At the HSE06 hybrid DFT level, Y2BaS4 [Pnma] shows a conventional cell volume (28 atoms) of 718.2 Å³ and a volume per atom of 25.65 Å³.
According to DFT (PBEsol), In8Sb3PAs4 [R3m] has a conventional cell volume (hexagonal axes) of 1450 Å³ and a number of formula units Z of 3.
According to r2SCAN meta-GGA, VYO4 [I41/amd] has a conventional cell volume of 320.2 Å³, a number of formula units Z of 4 and a volume per atom of 13.34 Å³.
According to r2SCAN meta-GGA, BeNi3Fe5Ti3Sc12 [R3m] has a conventional cell volume (hexagonal axes) of 1259 Å³ and a number of atoms in the cell of 72.
At the HSE06 hybrid DFT level, Tl2SnPbS3 [Cm] shows a conventional cell volume (14 atoms) of 401.6 Å³.
At the BLYP level, L12 Cu3Au [Pm-3m] shows a conventional cell volume (4 atoms) of 57.31 Å³.
According to r2SCAN+D3(BJ)-ATM, MgZn2Si3N6 [P31m] has a conventional cell volume of 125.6 Å³ and a number of atoms in the cell of 12.
According to r2SCAN+rVV10, CoSiGe [F-43m] has a conventional cell volume (12 atoms) of 160.3 Å³ and a volume per atom of 13.36 Å³.